First-principles data

V2WCr (Immm, #71) was studied in Eliashberg theory (on r2SCAN's linear response, with PBEsol's spin-orbit correction), where its product of λ and the phonons' mean square energy equals 363 meV² and its logarithmic mean energy of the phonons that couple in r2SCAN, with any correction for spin-orbit coupling equals 20.8 meV.